First-principles data

* Cs2PaF7 (C2/c, monoclinic): r²SCAN unit cell volume 738.0 Å³, number of atoms in the cell 40
* NbTa2C2 (R-3m): PBEsol unit cell volume (hexagonal axes, 15 atoms) 188.8 Å³, volume per atom 12.58 Å³
* ordered W0.5Mo0.5O3 (Pmm2, orthorhombic): PBEsol unit cell volume 111.5 Å³, number of atoms in the cell 8
* L21 TiCu2Al: SCAN unit cell volume 212.1 Å³, number of formula units Z 4
* KHfS2 (R-3m, rhombohedral): r²SCAN unit cell volume (hexagonal axes, 12 atoms) 262.5 Å³
* double perovskite Sr2AlNbO6: r²SCAN unit cell volume (Z = 4) 472.4 Å³
* NiCuAl2 (Fm-3m): r²SCAN unit cell volume (16 atoms) 196.0 Å³
* V3B4 (Immm, orthorhombic): PBEsol unit cell volume (14 atoms) 116.9 Å³
* BaCuAs (I4_1md, tetragonal): PET-OMat-S (machine-learned potential) unit cell volume (Z = 4) 306.3 Å³
* LaPt6B2 (R-3m, rhombohedral): r²SCAN unit cell volume (hexagonal axes, 27 atoms) 425.5 Å³
* WSe3 (P-1, triclinic): LDA unit cell volume 352.3 Å³, number of formula units Z 4, volume per atom 22.02 Å³
* Ta2MoPd (P4/mmm, tetragonal): PET-OMat-S (machine-learned potential) unit cell volume (Z = 1) 67.42 Å³
* tellurobismuthite (Bi2Te3): BLYP (remark: it relaxed far from the starting structure) unit cell volume (hexagonal axes, Z = 3) 888.4 Å³, volume per atom 59.23 Å³
* Zr6BI12 (R-3, rhombohedral): r2SCAN+rVV10 unit cell volume (hexagonal axes) 1858 Å³, number of atoms in the cell 57
* Rb3CuI2 (Immm, orthorhombic): PBEsol unit cell volume 558.8 Å³, number of formula units Z 2, volume per atom 46.56 Å³
* SnGe3O8 (C2/m, monoclinic): PBEsol unit cell volume 242.0 Å³, number of formula units Z 2
* ordered SbGaS2.5Se0.5 (C2, monoclinic): HSE06 unit cell volume 533.6 Å³, number of atoms in the cell 20
* La3Co2B2N3 (I4/mmm): r²SCAN unit cell volume 278.4 Å³, number of atoms in the cell 20
* Sn2Ge9Pb (P3m1, trigonal): r²SCAN unit cell volume 315.8 Å³, number of atoms in the cell 12
* SiO2 (Pna2_1, orthorhombic): PBE unit cell volume 186.7 Å³, number of formula units Z 4
* Li2CoTiO4 (C2/m, monoclinic): PBE unit cell volume (Z = 2) 146.8 Å³
* Sr2O(CN2) (Ibam): rev-vdW-DF2 unit cell volume (24 atoms) 390.0 Å³
* C36 TiCo2: r²SCAN unit cell volume (Z = 8) 298.8 Å³
* PbZnSSe (R3m, rhombohedral): MACE-MPA-0 (machine-learned potential) (remark: doubtful: it relaxed to a cell whose proportions differ from the given one's by over 8%) unit cell volume (hexagonal axes) 306.2 Å³, number of formula units Z 3